{"compound": "MgZn2SSe2", "space_group": "Cmc21, #36", "method": "vdW-DF2", "conventional cell volume (24 atoms) [Å³]": 608.7}
{"compound": "Pb2SnSSe2", "space_group": "P-3m1, #164", "method": "DFT (PBEsol)", "conventional cell volume [Å³]": 160.5, "number of atoms in the cell": 6, "volume per atom [Å³]": 26.75}
{"compound": "Mg2Hg2SSe3", "space_group": "R3m, #160", "method": "DFT (r2SCAN)", "conventional cell volume (hexagonal axes) [Å³]": 647.2, "number of atoms in the cell": 24}
{"compound": "Ca3RhCu", "space_group": "P21/m, #11", "method": "DFT (PBEsol)", "conventional cell volume (10 atoms) [Å³]": 236.8}
{"compound": "84R-SiC", "method": "r²SCAN+SOC", "conventional cell volume (hexagonal axes) [Å³]": 1736, "number of atoms in the cell": 168, "volume per atom [Å³]": 10.33}
{"compound": "MgHg2Te3", "space_group": "Cc", "method": "TM", "conventional cell volume (24 atoms) [Å³]": 819.9, "volume per atom [Å³]": 34.16}
{"compound": "Cu2(PO4)(OH)", "space_group": "P21/c, #14", "method": "DFT (r2SCAN)", "conventional cell volume (36 atoms) [Å³]": 396.0}
{"compound": "ordered Mg0.5Zn0.5O", "space_group": "R3m, #160", "method": "PET-OMAD-S (machine-learned potential)", "conventional cell volume (hexagonal axes, 12 atoms) [Å³]": 142.5}
{"compound": "As", "space_group": "R-3m, #166", "method": "r²SCAN+D3(BJ)", "conventional cell volume (hexagonal axes) [Å³]": 282.7, "number of atoms in the cell": 12}
{"compound": "TaGeP", "space_group": "P4/nmm, #129", "method": "hybrid DFT (HSE06)", "conventional cell volume (Z = 2) [Å³]": 94.63}
{"compound": "Sr2In", "space_group": "Pnma", "method": "DFT (r2SCAN)", "conventional cell volume (12 atoms) [Å³]": 472.4, "volume per atom [Å³]": 39.37}
{"compound": "Ti6RuSb2", "space_group": "P-62m", "method": "DFT (r2SCAN)", "conventional cell volume [Å³]": 160.9, "number of atoms in the cell": 9, "volume per atom [Å³]": 17.88}
{"compound": "IrPtSnSiSb", "space_group": "P-3m1, #164", "method": "r²SCAN+rVV10", "conventional cell volume [Å³]": 202.2, "number of formula units Z": 2}
{"compound": "ScIn4AlN6", "space_group": "Cm", "method": "DFT (PBE)", "conventional cell volume [Å³]": 355.5, "number of formula units Z": 2}
{"compound": "CeNiAs", "space_group": "P-6m2, #187", "method": "DFT (r2SCAN)", "conventional cell volume (3 atoms) [Å³]": 58.38}
{"compound": "FeMnB2", "space_group": "Pmn21, #31", "method": "DFT (PBE)", "conventional cell volume [Å³]": 65.26, "number of atoms in the cell": 8}
{"compound": "matlockite-type BaFCl", "method": "DFT (PBE)", "conventional cell volume [Å³]": 143.4, "number of atoms in the cell": 6, "volume per atom [Å³]": 23.91}
{"compound": "La2Fe2Si2C", "space_group": "C2/m, #12", "method": "r²SCAN+rVV10", "conventional cell volume (14 atoms) [Å³]": 245.9, "volume per atom [Å³]": 17.56}
{"compound": "MgZn7S4O4", "space_group": "Cm, #8", "method": "DFT (PBEsol)", "conventional cell volume [Å³]": 487.9, "number of atoms in the cell": 32, "volume per atom [Å³]": 15.25}
{"compound": "Y2Co3RuGe4", "space_group": "P-4m2", "method": "DFT (PBEsol)", "conventional cell volume [Å³]": 158.5, "number of atoms in the cell": 10}
{"compound": "Hf3TaC2N2", "space_group": "R-3m, #166", "method": "DFT (PBEsol)", "conventional cell volume (hexagonal axes) [Å³]": 274.7, "number of atoms in the cell": 24, "volume per atom [Å³]": 11.45}
{"compound": "Mg3Te2Se", "space_group": "Cmc21, #36", "method": "r²SCAN+rVV10", "conventional cell volume (Z = 4) [Å³]": 737.0}
{"compound": "GdHO", "space_group": "F-43m, #216", "method": "DFT (r2SCAN)", "conventional cell volume (12 atoms) [Å³]": 154.6, "volume per atom [Å³]": 12.88}
{"compound": "Sc4SnSb3", "space_group": "Pm-3m, #221", "method": "DFT (r2SCAN)", "conventional cell volume [Å³]": 204.3, "number of formula units Z": 1}